Calculated properties

When holes in Cu2Mg2Ba3P4 [P-3m1, trigonal] is calculated with r2SCAN + SOC (remark: The undoped crystal's own electrons and holes change the coefficient by 10 μV/K or more up to 10¹⁸ per cm³ at 300 K, up to 10¹⁹ at 600 K and up to 10²⁰ at 900 K, and the second set's often at heavier doping and lower temperature too. Those values hang on the gap, and on giving electrons and holes the same relaxation time. r2SCAN usually makes a gap too narrow. HSE06 gives these bands a gap of 0.72 eV), the Seebeck coefficient at 900 K and a carrier concentration of 1e+18 cm⁻³ is 54 μV/K, the Seebeck coefficient at 900 K and a carrier concentration of 1e+19 cm⁻³ is 88 μV/K, the Seebeck coefficient at 900 K and a carrier concentration of 1e+20 cm⁻³ is 167 μV/K and the Seebeck coefficient at 900 K and a carrier concentration of 1e+21 cm⁻³ is 73 μV/K. We ran a learned potential, harmonic, on a structure that the potential relaxed and DFT didn't on NF3 (nitrogen trifluoride) [R3m, rhombohedral] and found that its frequency of the softest zone-centre optic mode with a machine-learning interatomic potential (negative when imaginary) is 47 1/cm, its MLIP highest zone-center phonon frequency without the non-analytical correction is 1036 1/cm, its phonon ω_min over cell-doubling q (ML potential, < 0 if imaginary) is -10 1/cm and its MLIP maximum phonon frequency is 1056 1/cm.